Calculated properties

Sr2YMn2O7 (space group P21/m)
functional: r²SCAN+U
field gradient Vzz (Y): -8.87 ×10²¹ V/m²
field gradient's asymmetry (Y): 0.77

Zr8Pt3Ag (space group P4/mmm)
functional: r2SCAN
unscreened plasma energy of free electrons: 4.10 eV
least unscreened plasma energy over polarisations: 2.95 eV
lowest plasmon: 13.17 eV
plasmonic quality −ε1/ε2 at 633 nm: 0.13
sunlight absorbed by an opaque piece: 38 %
daylight through a 10 nm film: 18 %